DFT results

formula & symmetry & case & functional & cleavage energy [J/m²] \\
\hline
delta-gallium(II) selenide & - & freestanding sheet, 4-layer & PBE+D3(BJ) & 0.3 \\
NbSnS4 & P2/m & sheet, 2 layers & PBE+D3(BJ) & 0.4 \\
aluminum trichloride (AlCl3) & C2/m & 2D form, 2-layer-thick film & PBE+D3(BJ) & 0.2 \\
CrCl3 & C2/m & sheet, 1 layer & rev-vdW-DF2 & 0.2 \\
CdI2-type hafnium(IV) selenide & - & freestanding sheet, 4-layer & r²SCAN+D3(BJ) & 0.4 \\
SnF4 & I4/mmm & sheet, 2 layers & r²SCAN+D3(BJ) & 0.5 \\
BN (boron nitride) & P$\bar{6}$m2 & freestanding sheet, 3-layer & r²SCAN+rVV10 & 0.4 \\
Hf$_{2}$ZrS$_{4}$Se$_{2}$ & C2/m & freestanding sheet, 2-layer & MACE-MPA-0+D3(BJ) (machine-learned potential) & 0.4 \\